First-principles data

| Compound | Space group | Case | Functional | Remark | Result |
|---|---|---|---|---|---|
| R-3m SmSI(0001) on R-3c Al2O3(0001) | - | - | r²SCAN+rVV10 | - | work of separation 0.353 J/m^2; shortest interatomic distance across the interface 2.99 Å; interfacial dipole -1.27 eV |
| 21.2Al₂O₃·40HfO₂·38.8TiO₂ glass | - | - | r²SCAN | a learned potential made the glass | low-frequency dielectric constant 17.549 |
| ZrNi₂Al₅ | I4/mmm, No. 139 | - | r²SCAN | - | stiffness matrix element C11 256 GPa; stiffness matrix element C12 56.9 GPa; stiffness matrix element C13 79.6 GPa; stiffness matrix element C33 235 GPa; stiffness matrix element C44 106 GPa; stiffness matrix element C66 89.6 GPa |
| BiCu2O2(AsO4) | Pnma | - | HSE | - | high-frequency dielectric constant 4.38; refractive index (RI) 2.09; n_max − n_min 0.116; electronic zero-frequency reflectivity R(0) 0.125; electronic polarizability αe 15.7 Å³ per formula unit |
| Sc4RhGa3 | P4/mmm | - | PET-OMAD-S (machine-learned potential) | without LO-TO splitting | highest optical phonon frequency at Γ 274 1/cm |
| Cd₄MgZnSe₅Te | Cm, No. 8 | biaxially strained by -3% in the (001) plane | r²SCAN | - | lowest q = 0 optical phonon frequency ν_opt (minus sign if imaginary) 29.99 1/cm |
| MnNb₂S₆ | C2/m, No. 12 | - | r²SCAN+rVV10 | without LO-TO splitting | highest optical phonon frequency at Γ 417 1/cm |
| Ba₂SrCaSe₄ | P2/m, No. 10 | conduction-band electrons | r²SCAN with spin–orbit coupling | - | absolute Seebeck coefficient S(T = 600 K) at doping level N = 1e+18 cm⁻³ -585 μV K⁻¹; absolute Seebeck coefficient S(T = 600 K) at doping level N = 1e+19 cm⁻³ -388 μV K⁻¹; absolute Seebeck coefficient S(T = 600 K) at doping level N = 1e+20 cm⁻³ -200 μV K⁻¹; absolute Seebeck coefficient S(T = 600 K) at doping level N = 1e+21 cm⁻³ -64 μV K⁻¹ |
| RbErTe4 | P4/nbm | - | r²SCAN+rVV10 | - | NN Te–Te separation 2.80 Å; nearest-neighbour Er–Te distance 3.17 Å; nearest-neighbour Rb–Te distance 3.73 Å |
| KNaS | Pnma | Ba on K's site, in the growth that favours it most | r²SCAN with HSE06 band edges | further charges may be stable | E_form at the VBM (q = +1) -2.23 eV; E_form at the VBM (q = 0) 1.31 eV |
| Ga₂Se₅ | I4/m, No. 87 | hole carriers | r²SCAN with spin–orbit coupling | - | absolute Seebeck coefficient S(T = 900 K) at doping level N = 1e+18 cm⁻³ 770 μV K⁻¹; absolute Seebeck coefficient S(T = 900 K) at doping level N = 1e+19 cm⁻³ 572 μV K⁻¹; absolute Seebeck coefficient S(T = 900 K) at doping level N = 1e+20 cm⁻³ 374 μV K⁻¹; absolute Seebeck coefficient S(T = 900 K) at doping level N = 1e+21 cm⁻³ 176 μV K⁻¹ |
| Hf₃Te₂ | I4/mmm, No. 139 | - | the Boltzmann equation for a metal (r²SCAN, scaled by Ziman's formula, with PBEsol's spin-orbit correction) | - | Ziman resistivity ρe-ph at T = 77 K (r²SCAN plus SOC correction, if any) 13.87 μΩ cm |
| Ir(001)–SrMoO₄(112) interface | - | - | r²SCAN+rVV10 with HSE06 band edges | - | Schottky barrier to the conduction band 1.64 eV |
| Al₅P₃As₂ | R3m, No. 160 | - | r²SCAN50 | - | computed Eg^dir 5.333 eV |
| ZnSnSbAs | Cc, No. 9 | - | r²SCAN+rVV10 | - | electron DOS mass mde 0.023 m_e; Nc at room temperature 8.9e+16 cm^-3; energy distance from the lowest conduction band to the next 0.82 eV; effective hole mass 0.18 m_e; density of states effective mass of holes 0.41 m_e; effective density of states at the valence band edge at room temperature 6.5e+18 cm^-3 |
| AmPd₂ | Fd-3m, No. 227 | - | r²SCAN | - | ⟨q_Bader⟩(Am) 1.14 e; ⟨q_Bader⟩(Pd) -0.57 e |
| CaAu₂Al | R-3m, No. 166 | Mg replacing Ca (MgCa), 1 out of 8 | GGA-PBEsol | - | ΔE_sub 1.13 eV |
| La₈Ir₂Pt₃ | C2/m, No. 12 | - | r²SCAN | - | Drude plasma frequency 2.35 eV; RMS Fermi velocity 2.95 ×10⁵ m/s; product of resistivity and mean free path 28.3 ×10⁻¹⁶ Ω m²; minimum unscreened plasma frequency 2.26 eV; ħω_p (max) 2.49 eV; ρλ along the most favorable axis 25.0 ×10⁻¹⁶ Ω m² |
| GaAl₃O₆ | P-1, No. 2 | Ga self-interstitial (Gaᵢ) | r²SCAN with HSE06 band edges | further charges may be stable | zero-phonon line for hole capture in charge state +1 3.55 eV; E_rel (h⁺ capture at q = +1) 1.55 eV; PL band maximum ħω_max for radiative capture of a VBM hole in charge state +1 2.00 eV; luminescence band width at room temperature for capture of a hole by the defect with charge +1 0.85 eV |
| NaLiSr2Br6 | R3 | - | r²SCAN+rVV10 | - | average Bader volume per Na atom 9.3 Å^3; average Bader volume per Li atom 4.0 Å^3; average Bader volume per Sr atom 20.0 Å^3; average Bader volume per Br atom 42.3 Å^3 |
| TiTaCu2 | P-6m2 | - | GGA-PBEsol | - | bulk modulus K 151 GPa |
| Sr₂Ru₃O₈ | C2/m, No. 12 | - | r²SCAN | - | bulk modulus K 127 GPa |
| RuNiCu | P3m1, No. 156 | - | r²SCAN-L | - | density of electronic states g(E) within roughly 0.4 eV on either side of the Fermi level 1.204 states/eV per atom |
| Co₈N | Fm-3m, No. 225 | - | r²SCAN | - | CIE 1976 lightness 82; colour parameter a* -3 |
| Li₃TaSe₂Te₂ | Cmm2, No. 35 | +1.5% [010] uniaxial strain, lateral dimensions fixed | PET-OMat-S (machine-learned potential) | - | total energy per atom referenced to zero strain 0.369 meV atom⁻¹; uniaxial stress (+ tensile, − compressive) 0.229 GPa |
| ScRu₂RhC | P4/mmm, No. 123 | - | r²SCAN | - | ε1 at 633 nm 14; imaginary part of the relative permittivity at 633 nm 20 |
| NaCdGe | Imm2, No. 44 | - | r²SCAN | - | NN Ge–Ge separation 2.65 Å; nearest-neighbour Cd–Ge distance 2.74 Å; nearest-neighbour Na–Cd distance 3.14 Å; nearest-neighbour Na–Ge distance 3.17 Å |
| Ag₂ZnSnTeS₃ | Cm, No. 8 | calculated at 300 K | r²SCAN+rVV10 | - | ω at 50% κph accumulation 44 1/cm; ω at 90% κph accumulation 130 1/cm |
| PtGe(001) on an Ir₂Si(001) substrate | - | - | r²SCAN+rVV10 | - | work of separation 3.04 J/m^2; shortest interatomic distance across the interface 2.44 Å; contact potential difference Φ(film) − Φ(substrate) -0.332 eV |
| InCrS₂ | Cm, No. 8 | - | r²SCAN | - | number of electrons in occupied 5s states per In atom 1.6; centroid of the occupied In 5s PDOS (E_VBM = 0) -3.38 eV; number of electrons in occupied 5p states per In atom 1.2; number of electrons in occupied 3d states per Cr atom 4.7; centroid of the occupied Cr 3d PDOS (E_VBM = 0) -2.14 eV; number of electrons in occupied 3p states per S atom 4.7 |
| Mn3FeCo2Ni6 | Pmm2 | -1% biaxial strain in the (001) plane | HSE | - | density of electronic states g(E) within roughly 0.4 eV on either side of the Fermi level 0.343 states/eV per atom; spin polarization P close to the Fermi level -47.22 %; largest atomic spin magnetic moment 3.724 μB |
| Ta8W | I4/mmm | (100) surface | r²SCAN+rVV10 | - | electron work function 3.93 eV |